DFT results

GGA-PBEsol predicts that trigonal TiMoN₂ (No. 164) has a conventional cell volume (4 atoms) of 38.45 Å³.